r2SCAN+U run on strontium cobalt vanadate [#110] finished: mean Bader effective charge Q_B of Sr = 1.69 e, mean Bader effective charge Q_B of Co = 1.47 e, mean Bader effective charge Q_B of V = 2.26 e, mean Bader effective charge Q_B of O = -1.14 e
r2SCAN+rVV10 run on ordered Ga0.5Al0.5Sb [#115], T = 300 K finished: median mean free path Λ of thermal energy carriers = 1000 nm, median group velocity of heat-carrying phonons = 2.4 km/s, τ_median of heat-conducting phonons = 430 ps
r2SCAN run on Sc2ReSi2 (scandium rhenium silicide) [#71] finished: formation energy = -0.7 eV atom⁻¹
r2SCAN run on In2GeS4 [#12] finished: energy above the hull (EAH) = 80 meV/atom, E_coh per atom = 3.48 eV atom⁻¹, crystallographic density D_x = 4.57 g/cm3
r2SCAN run on Sr2MgPt4Ge3 (strontium magnesium platinum germanide) [#115] finished: mean Bader atomic volume of strontium = 17.8 Å³, mean Bader atomic volume of magnesium = 6.1 Å³, mean Bader atomic volume of platinum = 26.5 Å³, mean Bader atomic volume of germanium = 17.2 Å³
N12 run on MnFe2ZnN (manganese iron zinc nitride) [#123] finished: lowest zone-center optical phonon frequency (negative if imaginary) = 106.5 cm^-1
r2SCAN run on Cr2Co3Ir3 intermetallic [#187] finished: ε_2^inter(3 eV) = 21, ε_2^inter(5 eV) = 7.9
r2SCAN+rVV10 run on C12H26N8O10Pt [#2] finished: calculated electronic band gap = 3.4 eV